Computed values

BaAuO2 (barium gold oxide) [C2/m] / DFT (r2SCAN) / isochoric heat capacity (50 K): 31.2 J/(mol K) / isochoric heat capacity (100 K): 52.0 J/(mol K) / isochoric heat capacity (200 K): 75.2 J/(mol K) / isochoric heat capacity (298 K): 85.6 J/(mol K) / isochoric heat capacity (600 K): 95.6 J/(mol K) / isochoric heat capacity (1000 K): 98.4 J/(mol K)
BaTaSbO6 [P-31c] / DFT (r2SCAN) / isochoric heat capacity (50 K): 39.6 J/(mol K) / isochoric heat capacity (100 K): 78.3 J/(mol K) / isochoric heat capacity (200 K): 135.9 J/(mol K) / isochoric heat capacity (298 K): 170.1 J/(mol K) / isochoric heat capacity (600 K): 207.0 J/(mol K) / isochoric heat capacity (1000 K): 217.8 J/(mol K)
Sr2AuF6 (strontium gold fluoride) [Cmce] / DFT (r2SCAN) / isochoric heat capacity (50 K): 51.3 J/(mol K) / isochoric heat capacity (100 K): 117.9 J/(mol K) / isochoric heat capacity (200 K): 181.8 J/(mol K) / isochoric heat capacity (298 K): 202.5 J/(mol K) / isochoric heat capacity (600 K): 218.7 J/(mol K) / isochoric heat capacity (1000 K): 222.3 J/(mol K)
LiSrFeF6 (lithium strontium iron fluoride) [P21/c] / r²SCAN+U / isochoric heat capacity (50 K): 36.9 J/(mol K) / isochoric heat capacity (100 K): 93.6 J/(mol K) / isochoric heat capacity (200 K): 162.0 J/(mol K) / isochoric heat capacity (298 K): 190.8 J/(mol K) / isochoric heat capacity (600 K): 215.1 J/(mol K) / isochoric heat capacity (1000 K): 220.5 J/(mol K)
Ca2SnS4 [Pnma] / r²SCAN+rVV10 / isochoric heat capacity (50 K): 42.0 J/(mol K) / isochoric heat capacity (100 K): 95.2 J/(mol K) / isochoric heat capacity (200 K): 143.5 J/(mol K) / isochoric heat capacity (298 K): 158.9 J/(mol K) / isochoric heat capacity (600 K): 170.8 J/(mol K) / isochoric heat capacity (1000 K): 172.9 J/(mol K)
Rb2PoSe4 [C2/m] / r²SCAN+rVV10 / isochoric heat capacity (50 K): 98.0 J/(mol K) / isochoric heat capacity (100 K): 143.5 J/(mol K) / isochoric heat capacity (200 K): 165.2 J/(mol K) / isochoric heat capacity (298 K): 170.1 J/(mol K) / isochoric heat capacity (600 K): 173.6 J/(mol K) / isochoric heat capacity (1000 K): 174.3 J/(mol K)
Li4Zn(NH2)6 [C2221] / DFT (r2SCAN) / isochoric heat capacity (50 K): 37 J/(mol K) / isochoric heat capacity (100 K): 101 J/(mol K) / isochoric heat capacity (200 K): 225 J/(mol K) / isochoric heat capacity (298 K): 304 J/(mol K) / isochoric heat capacity (600 K): 405 J/(mol K) / isochoric heat capacity (1000 K): 460 J/(mol K)
CaZnTi2O6 (calcium zinc titanium oxide) [C2/c] / DFT (r2SCAN) / isochoric heat capacity (50 K): 28 J/(mol K) / isochoric heat capacity (100 K): 78 J/(mol K) / isochoric heat capacity (200 K): 150 J/(mol K) / isochoric heat capacity (298 K): 188 J/(mol K) / isochoric heat capacity (600 K): 230 J/(mol K) / isochoric heat capacity (1000 K): 242 J/(mol K)